Simulation summary

compound, symmetry, system, functional, remark, result, expt.
CoNiZn2, I4/mmm, -, r²SCAN, -, average spin moment per Co atom including induced moments 1.79 Bohr magnetons, -
cubic rubidium platinum hydride Rb2PtH6, "Fm-3m, cubic", -, r²SCAN, -, ⟨V_Bader⟩(Rb) 29.3 Å³; ⟨V_Bader⟩(Pt) 21.0 Å³; ⟨V_Bader⟩(H) 11.0 Å³, -
orthorhombic Bi2FeO8Sb, "Cmmm, orthorhombic", -, r²SCAN+U, -, worst-axis resistivity scaling figure of merit ρ0 × λ 60.3 ×10⁻¹⁶ Ω m²; spin polarisation of the current 17 %, -
hexagonal GeLa3NaS7, "P6_3, hexagonal", -, HSE06, -, calculated min. direct gap 3.17 eV; calculated fundamental gap including spin–orbit effects 2.92 eV, -
tetragonal LaPPd2Sb, "P4/nmm, tetragonal", -, r²SCAN, -, elastic modulus c11 161 GPa; elastic modulus c12 92.2 GPa; elastic modulus c13 83.1 GPa; elastic modulus c33 176 GPa; elastic modulus c44 34.2 GPa; elastic modulus c66 36.7 GPa, -
tetragonal Br5ClRb2Zr, "I4mm, tetragonal", -, SCAN+rVV10, -, formation energy -2.1 eV per atom, -
tetragonal magnesium indium germanide Mg4In3Ge, "P4/mmm, tetragonal", -, GGA-PBEsol, doubtful, DOS within ~0.2 eV of EF 0.387 states/eV per atom, -
ScCu2Zn2, P21/m, -, r²SCAN, -, ħω_p 4.10 eV; √⟨v_F²⟩ 5.24 ×10⁵ m/s; product of resistivity and mean free path 16.3 ×10⁻¹⁶ Ω m²; minimum unscreened plasma frequency 3.32 eV; highest plasma frequency ωp in any direction 4.61 eV; resistivity scaling figure of merit ρλ for the best axis 13.2 ×10⁻¹⁶ Ω m², -
hexagonal tricalcium silicate, "P6_3mc, hexagonal", at T = 300 K, r²SCAN, -, heat-carrier mean free path (median) 17 nm; median group velocity of heat-carrying phonons 3.7 km/s; median lifetime of heat-carrying phonons 4.2 ps, -
tetragonal intermetallic CoRh2, "P4/nmm, tetragonal", -, r²SCAN, -, principal component of the electric field gradient at the cobalt site 1.66 ×10²¹ V/m²; ηQ(Co) 0.00; Co quadrupolar coupling constant CQ (absolute value) 16.8 MHz; highest Co NQR frequency 3.61 MHz, -
glassy As11Ge11Se62Te16, -, -, r²SCAN+rVV10, a learned potential made the glass, harmonic specific heat at 100 K 0.209 kJ/(kg K); harmonic specific heat at 150 K 0.245 kJ/(kg K); harmonic specific heat at 200 K 0.263 kJ/(kg K); harmonic specific heat at 250 K 0.272 kJ/(kg K); harmonic specific heat at 300 K 0.278 kJ/(kg K); harmonic specific heat at 400 K 0.283 kJ/(kg K), -
CaAgZn5, Pnma, -, r²SCAN, -, worst-axis resistivity scaling figure of merit ρ0 × λ 33.5 ×10⁻¹⁶ Ω m², -
Sc3Rb2CuO6, C2/m, -, GGA-PBEsol, doubtful: it relaxed to a cell whose proportions differ from the given one's by over 8%, electron effective mass m* 0.54 mₑ, -
tetragonal AsCuHfSi, "P4/nmm, tetragonal", -, r²SCAN + spin-orbit coupling, "The undoped crystal's own electrons and holes change the coefficient by 10 μV/K or more up to 10²¹ per cm³ at 300 K, up to 10²¹ at 600 K and up to 10²¹ at 900 K, and the second set's often at heavier doping and lower temperature too. Those values, of which some even have their sign reversed, hang on the overlap, and on giving electrons and holes the same relaxation time. r2SCAN can close a real gap", intrinsic σ/τ at 300 K 240 ×10¹⁸ per Ω m s; intrinsic σ/τ at 600 K 240 ×10¹⁸ per Ω m s; intrinsic σ/τ at 900 K 240 ×10¹⁸ per Ω m s, -
cubic intermetallic ZrCo4Ga, "F-43m, cubic", -, r²SCAN, -, magnetic moment 1.1 μ_B/atom, -
A15 Nb3Si, -, -0.75% isotropic strain within the (001) plane, PET-OMat-S (machine-learned potential), -, E(ε) − E(0) 1.048 meV atom⁻¹; mean in-plane normal stress in the tension-positive convention -1.464 GPa, -
Mg2AsN3, Cmc21, "As on Mg's site, in equilibrium with the phases into which the crystal would decompose", r²SCAN with HSE06 band edges, further charges may be stable, "defect formation energy ΔHD,q (q = +3, EF = EV) -1.16 eV; defect formation energy ΔHD,q (q = +2, EF = EV) 0.20 eV; defect formation energy ΔHD,q (q = +1, EF = EV) 1.37 eV; defect formation energy ΔHD,q (q = 0, EF = EV) 4.47 eV; defect formation energy ΔHD,q (q = -1, EF = EV) 7.64 eV", -
Sr4InS5, I4, -, r²SCAN+rVV10, -, wavelength of the dip in reflectivity 400 nm; minimum reflectance of the dip 17 %, -
Y12Co5Ga, Immm, -, r²SCAN, -, volume per atom 24 A^3/atom, -
monoclinic zinc beryllium selenide ZnBe2Se3, "Cc, monoclinic", -, r²SCAN, -, energy separation between the two highest valence bands 0.01 eV, -
monoclinic ruthenium silicide Ru2Si, "C2/m, monoclinic", -, r²SCAN, -, elastic modulus c11 468 GPa; elastic modulus c12 171 GPa; elastic modulus c13 213 GPa; elastic modulus c22 448 GPa; elastic modulus c23 188 GPa; elastic modulus c33 530 GPa, -
hcp ruthenium metal, -, "+1.5% strain along [11-20], no Poisson relaxation", LAK, -, calculated band-gap energy 0.0 eV, "unstrained Ru (hexagonal, P63/mmc): band gap = 0 eV (a metal, no gap)"
trigonal CN2O2Sm2, "P-3m1, trigonal", "V_N defect, in the growth regime where the defect forms most readily", r²SCAN with HSE06 band edges, further charges may be stable, formation energy (EF = Eg/2) 0.95 eV, -
Na2Ag2NpTe4, C2/m, -, r²SCAN+rVV10 shifted to the HSE06 gap, -, long-wavelength refractive index 3.06; high-frequency dielectric constant 9.36; real refractive index (589 nm) 2.81; long-wavelength refractive-index anisotropy 0.271; birefringence Δn at 589 nm 0.289; photon energy at which the direct absorption coefficient reaches 1 μm⁻¹ 1.00 eV, -
pyrochlore Sc2Si2O7, Fd-3m, Mg on Sc's site, r²SCAN with HSE06 band edges, further charges may be stable, free-to-bound emission linewidth at 300 K (electron capture in charge state 0) 0.76 eV, -
orthorhombic beryllium silicon nitride, "Pna2_1, orthorhombic", -, r²SCAN, -, magnetic moment 0.0 μ_B/atom, -
LaRuIn, Pnma, -, r²SCAN, -, interband imaginary permittivity ε″ at 0.5 eV 54; interband imaginary permittivity ε″ at 0.75 eV 43; interband imaginary permittivity ε″ at 1 eV 47; interband imaginary permittivity ε″ at 1.25 eV 41; interband imaginary permittivity ε″ at 1.5 eV 32; interband imaginary permittivity ε″ at 2 eV 22, -
"HgCdO2(11-1)/Ca2V2O7(101) stack, fit 3", -, -, r²SCAN+rVV10 with HSE06 band edges, -, VBM of the film relative to the substrate 1.11 eV; CBM of the film relative to the substrate -1.55 eV, -
Mg2GeSiN4, Pmn21, Ge vacancy, r²SCAN with HSE06 band edges, -, charge-state transition level (4+/3+) referenced to the VBM 0.33 eV; charge-state transition level (4+/3+) under the CBM 3.64 eV; charge-state transition level (3+/2+) referenced to the VBM 0.42 eV; charge-state transition level (3+/2+) under the CBM 3.54 eV; charge-state transition level (2+/+) referenced to the VBM 1.43 eV; charge-state transition level (2+/+) under the CBM 2.54 eV, -
WAlSe2S2, Cmmm, -, WC, doubtful: it includes the strain energy of another functional's geometry, ΔH_mix relative to WAlS4 (Cmmm) and WAlSe4 (Cmmm) -23.71 meV atom⁻¹, -
tetragonal zirconium nickel iridium silicide Zr2NiIr3Si4, "P-4m2, tetragonal", -, r²SCAN, -, mean Bader charge on zirconium atoms 1.77 e; mean Bader charge on nickel atoms -0.31 e; mean Bader charge on iridium atoms -2.51 e; mean Bader charge on silicon atoms 1.08 e, -
C13H17FO2, C2, -, r²SCAN+rVV10, -, calculated min. direct gap 4.37 eV, -